Simulation summary

r2SCAN+U run on γ-LiFeO2 finished: vibrational free energy (50 K) = 67 meV/atom, vibrational free energy (100 K) = 66 meV/atom, vibrational free energy (200 K) = 60 meV/atom, vibrational free energy (298 K) = 46 meV/atom, vibrational free energy (600 K) = -32 meV/atom, vibrational free energy (1000 K) = -190 meV/atom
r2SCAN run on half-Heusler TiNiGe (F-43m, No. 216) finished: vibrational free energy (50 K) = 42 meV/atom, vibrational free energy (100 K) = 40 meV/atom, vibrational free energy (200 K) = 28 meV/atom, vibrational free energy (298 K) = 6 meV/atom, vibrational free energy (600 K) = -102 meV/atom, vibrational free energy (1000 K) = -304 meV/atom
r2SCAN+rVV10 run on C18H20CoN4O6 (P-1, No. 2) finished: vibrational free energy (50 K) = 209 meV/atom, vibrational free energy (100 K) = 208 meV/atom, vibrational free energy (200 K) = 203 meV/atom, vibrational free energy (298 K) = 195 meV/atom, vibrational free energy (600 K) = 151 meV/atom, vibrational free energy (1000 K) = 55 meV/atom
r2SCAN run on barium neodymium palladium oxide BaNd2PdO5 (P4/mbm, No. 127) finished: vibrational free energy (50 K) = 50 meV/atom, vibrational free energy (100 K) = 47 meV/atom, vibrational free energy (200 K) = 33 meV/atom, vibrational free energy (298 K) = 11 meV/atom, vibrational free energy (600 K) = -99 meV/atom, vibrational free energy (1000 K) = -300 meV/atom
r2SCAN+rVV10 run on In2S3 (P61) finished: vibrational free energy (50 K) = 35 meV/atom, vibrational free energy (100 K) = 31 meV/atom, vibrational free energy (200 K) = 12 meV/atom, vibrational free energy (298 K) = -18 meV/atom, vibrational free energy (600 K) = -150 meV/atom, vibrational free energy (1000 K) = -384 meV/atom
r2SCAN run on yttrium copper oxide Y2Cu2O5 (C2/m, No. 12) finished: vibrational free energy (50 K) = 57 meV/atom, vibrational free energy (100 K) = 56 meV/atom, vibrational free energy (200 K) = 45 meV/atom, vibrational free energy (298 K) = 26 meV/atom, vibrational free energy (600 K) = -69 meV/atom, vibrational free energy (1000 K) = -251 meV/atom
r2SCAN run on KLa2NbO6 (C2/m) finished: vibrational free energy (50 K) = 56 meV/atom, vibrational free energy (100 K) = 54 meV/atom, vibrational free energy (200 K) = 42 meV/atom, vibrational free energy (298 K) = 22 meV/atom, vibrational free energy (600 K) = -77 meV/atom, vibrational free energy (1000 K) = -265 meV/atom
r2SCAN+rVV10 run on Ag(NO3)2 (P21/c, No. 14) finished: vibrational free energy (50 K) = 100 meV/atom, vibrational free energy (100 K) = 97 meV/atom, vibrational free energy (200 K) = 86 meV/atom, vibrational free energy (298 K) = 67 meV/atom, vibrational free energy (600 K) = -19 meV/atom, vibrational free energy (1000 K) = -182 meV/atom